{"compound": "GeSi7", "space_group": "P-4m2", "system": "Bi substituting for Ge, 1 in 4", "method": "PBEsol", "energy of substitution [eV]": 1.49}
{"compound": "cubic Fe₁₁Si₅", "space_group": "Pm-3m, No. 221", "system": "Cd_Fe center (next to 8 Fe), 1 of 22 replaced", "method": "r2SCAN", "energy of substitution [eV]": 2.79}
{"compound": "triclinic GeSi₃C₃Sn", "space_group": "P1, No. 1", "system": "P_C center (site 6 of 6), 1 of 12 replaced", "method": "r²SCAN+SOC", "remark": "doubtful: it includes the strain energy of another functional's geometry", "energy of substitution [eV]": 0.11}
{"compound": "hexagonal Nb₃S₄", "space_group": "P6₃/m, No. 176", "system": "K_Nb center, 1 of 12 replaced", "method": "HSE06", "energy of substitution [eV]": 2.97}
{"compound": "MgFeF4", "space_group": "C2/c", "system": "Cl substituting for F (next to 1 Fe and 2 Mg), 1 in 16", "method": "PBEsol", "energy of substitution [eV]": 2.63}
{"compound": "A15 PdV₃", "space_group": "Pm-3n, No. 223", "system": "Sn_V center, 1 of 24 replaced", "method": "WC", "remark": "doubtful: it includes the strain energy of another functional's geometry", "energy of substitution [eV]": 0.14}
{"compound": "hexagonal AlSc₂N", "space_group": "P6₃/mmc, No. 194", "system": "In_Al center, 1 of 8 replaced", "method": "r²SCAN+SOC", "energy of substitution [eV]": -0.34}
{"compound": "orthorhombic ordered Mg₀.₂₅Zn₀.₇₅S₀.₂₅Te₀.₇₅", "space_group": "Amm2, No. 38", "system": "Br_S center, 1 of 4 replaced", "method": "HSE06", "remark": "doubtful: it includes the strain energy of another functional's geometry", "energy of substitution [eV]": 1.01}
{"compound": "cubic ZnFe₄W", "space_group": "F-43m, No. 216", "system": "Co_Fe center, 1 of 16 replaced", "method": "PET-OMat-S (machine-learned potential)", "energy of substitution [eV]": 0.03}
{"compound": "orthorhombic GaInMgO₄", "space_group": "Imma, No. 74", "system": "Si_In center, 1 of 4 replaced", "method": "r2SCAN", "energy of substitution [eV]": -0.89}
{"compound": "tetragonal Zn₄LaMg₈", "space_group": "I4/mmm, No. 139", "system": "Al_Zn center (site 1 of 2), 1 of 16 replaced", "method": "r2SCAN", "energy of substitution [eV]": 0.00}
{"compound": "monoclinic AlIn₆Sb₇", "space_group": "Cm, No. 8", "system": "Ge_In center (site 4 of 6), 1 of 18 replaced", "method": "PBEsol", "remark": "doubtful", "energy of substitution [eV]": 0.87}
{"compound": "CaH2PbO2Br2", "space_group": "Cm", "system": "F substituting for O (3-fold site), 1 in 8", "method": "PBEsol", "energy of substitution [eV]": 1.65}
{"compound": "MoNiAs", "space_group": "P-62m", "system": "Pb substituting for As (3-fold site), 1 in 9", "method": "r2SCAN", "energy of substitution [eV]": 2.90}
{"compound": "monoclinic ordered In₀.₅Al₀.₅As₀.₆₂₅Sb₀.₃₇₅", "space_group": "Cm, No. 8", "system": "S_As center (site 3 of 5), 1 of 10 replaced", "method": "r2SCAN", "remark": "doubtful", "energy of substitution [eV]": 0.00}
{"compound": "monoclinic ordered Ga₀.₂₅Al₀.₇₅Sb", "space_group": "Pm, No. 6", "system": "In_Ga center, 1 of 4 replaced", "method": "PET-OMat-S (machine-learned potential)", "energy of substitution [eV]": 0.12}
{"compound": "orthorhombic CdAg₂SiS₄", "space_group": "Pmn2₁, No. 31", "system": "As_Cd center, 1 of 4 replaced", "method": "LDA", "remark": "doubtful: it includes the strain energy of another functional's geometry", "energy of substitution [eV]": 2.41}
{"compound": "trigonal Al₃In₂RhY₃", "space_group": "P31m, No. 157", "system": "Si_Al center, 1 of 9 replaced", "method": "LDA", "remark": "doubtful: it includes the strain energy of another functional's geometry", "energy of substitution [eV]": 0.04}
{"compound": "Rh4SiP", "space_group": "R-3m", "system": "Sb substituting for P, 1 in 4", "method": "LDA", "remark": "doubtful: it includes the strain energy of another functional's geometry", "energy of substitution [eV]": 2.26}
{"compound": "monoclinic Ni₇IrGeSi₇", "space_group": "Pm, No. 6", "system": "Zn_Ni center (site 7 of 7), 1 of 14 replaced", "method": "r2SCAN", "energy of substitution [eV]": 1.84}
{"compound": "Hf5Si3", "space_group": "P63/mcm", "system": "Bi substituting for Si, 1 in 12", "method": "PET-OMat-S (machine-learned potential)", "energy of substitution [eV]": 2.25}
{"compound": "triclinic Bi₄Sb₂Se₄Te₅", "space_group": "P1, No. 1", "system": "Si_Sb center (next to 4 Se and 2 Te), 1 of 4 replaced", "method": "r²SCAN+rVV10", "energy of substitution [eV]": 0.70}
{"compound": "L12 PtFe₃", "space_group": "Pm-3m, No. 221", "system": "Ag_Fe center, 1 of 24 replaced", "method": "MACE-MPA-0 (machine-learned potential)", "energy of substitution [eV]": 0.81}
{"compound": "hexagonal titanium aluminum carbide 312 (Ti₃AlC₂)", "space_group": "P6₃/mmc, No. 194", "system": "Mg_Ti center (6-fold site), 1 of 24 replaced", "method": "LDA", "remark": "doubtful: it includes the strain energy of another functional's geometry", "energy of substitution [eV]": 4.32}